Simulation summary

Mg(Ac) in TmAcWO6 [P312] was studied in r2SCAN with HSE06 band edges (remark: 4f levels left out), where its transition level above valence band (0/-1) equals 1.12 eV and its transition level below conduction band (0/-1) equals 3.55 eV. BiInO2 [P63/mmc] was studied in r2SCAN with spin–orbit coupling (remark: The undoped crystal's own electrons and holes change the coefficient by 10 μV/K or more up to 10²¹ per cm³ at 300 K, up to 10²¹ at 600 K and up to 10²¹ at 900 K, and the second set's often at heavier doping and lower temperature too. Those values, of which some even have their sign reversed, hang on the overlap, and on giving electrons and holes the same relaxation time. r2SCAN can close a real gap), where its undoped Seebeck coefficient with scattering by density of states (300 K) equals 7 μV/K, its undoped Seebeck coefficient with scattering by density of states (600 K) equals 13 μV/K and its undoped Seebeck coefficient with scattering by density of states (900 K) equals 14 μV/K. Ba2CuMgMn2F14 [P-1] was studied in r2SCAN+U, where its mean Bader basin volume (Ba) equals 23.2 Å³, its mean Bader basin volume (Cu) equals 9.2 Å³, its mean Bader basin volume (Mg) equals 5.0 Å³, its mean Bader basin volume (Mn) equals 7.4 Å³ and its mean Bader basin volume (F) equals 13.4 Å³. Si16C17 [P31m] was studied in r2SCAN meta-GGA (remark: without LO-TO splitting), where its highest zone-center phonon frequency equals 976 cm-1. CsRb2TlCl4 [P2/m] was studied in r2SCAN+rVV10, where its rms displacement along one axis at 0 K (Cs) equals 0.052 Å, its rms displacement along one axis at 0 K (Rb) equals 0.057 Å, its rms displacement along one axis at 0 K (Tl) equals 0.050 Å and its rms displacement along one axis at 0 K (Cl) equals 0.072 Å. RbAuO2 [Cmcm] was studied in r2SCAN meta-GGA, where its static dielectric constant equals 5.8. Tl4PuO5 [I4/m] was studied in r2SCAN shifted to the HSE06 gap, where its computed onset above band gap equals 0.27 eV, its onset of direct absorption at 10 per μm equals 2.91 eV, its direct absorption at 589 nm equals 0.90 per μm and its efficiency of an ideal solar cell 0.5 μm thick by direct absorption equals 14.2 %. Within r2SCAN meta-GGA, MoMnCo21B6 [F-43m] is found to have a states at the Fermi level per eV per atom of its element (Mo 4d) of 0.43, a states at the Fermi level per eV per atom of its element (Mn 3d) of 0.33, a states at the Fermi level per eV per atom of its element (Co 3d) of 0.80 and a states at the Fermi level per eV per atom of its element (B 2p) of 0.14.